Task: estimate the r2SCAN meta-GGA result for YSc2Mg [I4/mmm].
Answer: states at the Fermi level per eV per atom of its element (Y 4d) 0.73 and states at the Fermi level per eV per atom of its element (Sc 3d) 0.81

Q: What does r2SCAN meta-GGA give for quaternary Heusler MnCoNiSn [F4̄3m]?
A: The states at the Fermi level per eV per atom of its element (Mn 3d) is 0.14, the states at the Fermi level per eV per atom of its element (Co 3d) is 0.12, the states at the Fermi level per eV per atom of its element (Ni 3d) is 0.24, the states at the Fermi level per eV per atom of its element (Sn 5s) is 0.034 and the states at the Fermi level per eV per atom of its element (Sn 5p) is 0.21.

Task: estimate the r2SCAN meta-GGA result for Sc2Co [I4/mmm].
Answer: states at the Fermi level per eV per atom of its element (Sc 3d) 0.40 and states at the Fermi level per eV per atom of its element (Co 3d) 0.092

Q: What does r2SCAN meta-GGA give for tetragonal MoMnPd₄ [P4/mmm]?
A: The states at the Fermi level per eV per atom of its element (Mo 4d) is 0.89, the states at the Fermi level per eV per atom of its element (Mn 3d) is 0.10 and the states at the Fermi level per eV per atom of its element (Pd 4d) is 0.29.